Calculated properties

crystal  space group  theory  result
Pd<sub>2</sub>SrBa  Amm2  r²SCAN  shear modulus 17.5 GPa; Young's modulus 45.4 GPa; Poisson ratio 0.30; density 6.29 g/cm³; hydrostatic bulk modulus 37.4 GPa; universal anisotropy index 0.28
murchisite (Cr5S6)  P-31c  r²SCAN  shear modulus 26 GPa; Young's modulus 71 GPa
IrP<sub>3</sub>O<sub>9</sub>  Cc  r²SCAN  shear modulus 40.3 GPa; Young's modulus 102 GPa; Poisson ratio 0.27; density 4.44 g/cm³; hydrostatic bulk modulus 69.5 GPa; universal anisotropy index 1.1
GeAs<sub>4</sub>Se<sub>8</sub>  F-43m  r²SCAN+rVV10  shear modulus 6.3 GPa; Young's modulus 18.1 GPa; Poisson ratio 0.42; density 5.05 g/cm³; hydrostatic bulk modulus 40.1 GPa; universal anisotropy index 2.8
Cs<sub>2</sub>KFeC<sub>6</sub>N<sub>6</sub>  P2<sub>1</sub>/c  r²SCAN  shear modulus 5.4 GPa; Young's modulus 14.6 GPa; Poisson ratio 0.36; density 2.47 g/cm³; hydrostatic bulk modulus 16.6 GPa; universal anisotropy index 0.91
Ru<sub>4</sub>ZrHf<sub>3</sub>  Pmmm  r²SCAN  shear modulus 103 GPa; Young's modulus 265 GPa; Poisson ratio 0.28; density 12.6 g/cm³; hydrostatic bulk modulus 204 GPa; universal anisotropy index 0.38
VSi<sub>2</sub>P<sub>4</sub>  R3m  r²SCAN  shear modulus 28 GPa; Young's modulus 68 GPa
MnGe<sub>2</sub>Se<sub>4</sub>  R-3m  r²SCAN  shear modulus 18 GPa; Young's modulus 46 GPa
Ni<sub>20</sub>Fe<sub>3</sub>B<sub>6</sub>  Fm-3m  r²SCAN  shear modulus 97.7 GPa; Young's modulus 258 GPa; Poisson ratio 0.32; density 8.37 g/cm³; hydrostatic bulk modulus 242 GPa; universal anisotropy index 0.03
BiAgOF<sub>2</sub>  Cmcm  r²SCAN  shear modulus 28.5 GPa; Young's modulus 76.0 GPa; Poisson ratio 0.33; density 7.98 g/cm³; hydrostatic bulk modulus 72.5 GPa; universal anisotropy index 0.41
Fe<sub>4</sub>Ti<sub>3</sub>HfSb<sub>4</sub>  P-43m  r²SCAN  shear modulus 67 GPa; Young's modulus 167 GPa
Zn<sub>3</sub>NiY<sub>4</sub>  P4/mmm  r²SCAN  shear modulus 35.5 GPa; Young's modulus 91.1 GPa; Poisson ratio 0.28; density 5.84 g/cm³; hydrostatic bulk modulus 69.9 GPa; universal anisotropy index 0.14